DFT results

Cr₆C (C2/m) | DFT-r2SCAN | ΔEf: 0.22 eV per atom
Rb₃AmO₄ (P2/c) | DFT-r2SCAN | ΔEf: -2.05 eV per atom
Ti₄FeCo (Cmmm) | DFT-r2SCAN | ΔEf: -0.18 eV per atom
Pd₅Cu₂In (P4/mmm) | DFT-r2SCAN | ΔEf: -0.30 eV per atom
Hf2NiRuSb2 (I-42d) | DFT-r2SCAN | ΔEf: -0.77 eV per atom
ScAu₅ (F4̄3m) | DFT-PBEsol | ΔEf: -0.29 eV per atom
La₃Au₃BiSbPH₃ (R3) | rMS-RPBEl | ΔEf: -0.74 eV per atom
Li₂ZnBr₄ (I4̄) | DFT-PBEsol | ΔEf: -1.37 eV per atom
IrCu2Zn2 (C2/c) | DFT-r2SCAN | ΔEf: -0.12 eV per atom
Y₃ScS₆ (Pnnm) | DFT-r2SCAN | ΔEf: -2.35 eV per atom
A15 Mo3Ge (Pm-3n) | DFT-PBEsol | ΔEf: -0.20 eV per atom; vs lab value: formation enthalpy -21 kJ/mol, or -0.0544 eV/atom
Fr₂RbH₃ (I4/mmm) | r2SCAN+rVV10 | ΔEf: -0.23 eV per atom
Ta₂W₃IrAl₂ (P4mm) | vdW-DF-cx (remark: doubtful: it includes the strain energy of another functional's geometry) | ΔEf: -0.12 eV per atom
RaPa4O10 (I4/mmm) | DFT-r2SCAN | ΔEf: -3.76 eV per atom
ScNbPd₆ (P4/mmm) | DFT-r2SCAN | ΔEf: -0.66 eV per atom
C₁₇H₁₅ClO₂S (P1̄) | r2SCAN+rVV10 | ΔEf: -0.11 eV per atom
Ba₄TiTa₃O₁₂ (P4/mmm) | DFT-r2SCAN | ΔEf: -3.24 eV per atom
LaRh₂Ga (Pmmn) | DFT-r2SCAN | ΔEf: -0.79 eV per atom
Ag₃LiS₂ (R3̄m) | DFT-r2SCAN (remark: doubtful: it relaxed to a cell whose proportions differ from the given one's by over 8%) | ΔEf: -0.37 eV per atom
VSiO₃ (R3̄) | r2SCAN+U | ΔEf: -2.65 eV per atom
Y5Ru4Rh (P4/mmm) | DFT-r2SCAN | ΔEf: -0.42 eV per atom
Cs₂HgSe₂ (Pbam) | HSE06, corrected for spin-orbit coupling | ΔEf: -1.01 eV per atom
Ni₂CuAl₃ (P3̄m1) | DFT-PBEsol | ΔEf: -0.54 eV per atom
Sr₅Cd₃Sb₃F₇ (P4/nmm) | r2SCAN+rVV10 | ΔEf: -2.73 eV per atom
NaCuPu₂O₈ (P1̄) | DFT-r2SCAN | ΔEf: -2.11 eV per atom
La₅W₂O₁₂ (C2/m) | r2SCAN+U | ΔEf: -3.30 eV per atom
MgAl₄ (Immm) | DFT-r2SCAN | ΔEf: 0.02 eV per atom
CdSnAs₂ (P4̄m2) | DFT-PBEsol | ΔEf: -0.07 eV per atom; vs lab value: CdSnAs2 (I-42d): formation enthalpy -60.7 kJ/mol
Au₄Hf₂Se₅S (Pm) | PET-OMat-S (machine-learned potential) | ΔEf: -0.59 eV per atom
Y₂AgSe (R3̄m) | r2SCAN+rVV10 | ΔEf: -1.10 eV per atom
Tl₂CdBr₂F₂ (I4/mmm) | r2SCAN+rVV10 | ΔEf: -1.61 eV per atom
Zn₃Si₅ (R3̄m) | DFT-HSE06 (remark: doubtful: it includes the strain energy of another functional's geometry) | ΔEf: 0.50 eV per atom